DFT results

Compound, Symmetry, Theory, Remark, Result
Os2CrFeSb6As2, Cm, PBE, doubtful, cell volume (Z = 2) 507.1 Å³
aluminum monoselenide, P63/mmc, PBEsol+D3(BJ), -, cell volume (4 atoms) 75.84 Å³; volume per atom 18.96 Å³
GaAlP2, P-4m2, PBEsol, -, cell volume 81.19 Å³; number of formula units Z 1
Pb5ZnS3Se3, R3, r2SCAN, -, "cell volume (hexagonal axes, 36 atoms) 1169 Å³"
lutetium, P63/mmc, PET-OMat-S (machine-learned potential), -, cell volume (2 atoms) 59.02 Å³; volume per atom 29.51 Å³
Ba2BiInSe5, Cmc21, r²SCAN+rVV10, -, cell volume 1093 Å³; number of atoms in the cell 36; volume per atom 30.35 Å³
AlIn7P3As2Sb3, Pm, PET-OMAD-S (machine-learned potential), -, cell volume 458.4 Å³; number of atoms in the cell 16
MgZr2In, Cmmm, PET-OMAD-S (machine-learned potential), -, cell volume 168.2 Å³; number of formula units Z 2
sodium nitrite, Imm2, r2SCAN, -, cell volume 103.7 Å³; number of formula units Z 2
Ni2AuSn, Fm-3m, optB88-vdW, -, cell volume 240.6 Å³; number of formula units Z 4
Ba2LaCu2InO7, Pmm2, PBE, -, cell volume (13 atoms) 200.4 Å³
BaAl2Cd2, I4/mmm, TM, -, cell volume 249.6 Å³; number of formula units Z 2; volume per atom 24.96 Å³
Ag3Ir5S9, C2/m, HSE06, -, cell volume 1277 Å³; number of atoms in the cell 68
MgBe2B2, P-3m1, r²SCAN+rVV10, -, cell volume 52.50 Å³; number of atoms in the cell 5; volume per atom 10.50 Å³
ordered CdS0.5Se0.5, Pmn21, Stillinger-Weber (force field), -, cell volume (8 atoms) 209.8 Å³
GeS4, P21, r²SCAN+rVV10, -, cell volume 1059 Å³; number of atoms in the cell 40
ZnSc3GaAl2O10, P21/c, r2SCAN, -, cell volume 726.2 Å³; number of formula units Z 4
LiTlS, P4/nmm, r²SCAN+rVV10, -, cell volume 128.3 Å³; number of atoms in the cell 6
CsHgSb, P63/mmc, PBE, -, cell volume 254.4 Å³; number of formula units Z 2
Co2HfSi2, I4/mmm, SCAN, -, cell volume 128.6 Å³; number of formula units Z 2
Cd3HgTe4, P-43m, r2SCAN, -, cell volume 282.5 Å³; number of formula units Z 1; volume per atom 35.31 Å³
Pb3Hg3S3TeSe2, P31m, AM05, -, cell volume 382.2 Å³; number of formula units Z 1
Sc5Hf5Si6, Amm2, r2SCAN, -, cell volume 608.6 Å³; number of formula units Z 2
GaAl2P3, Imm2, PBE, -, cell volume (Z = 2) 250.4 Å³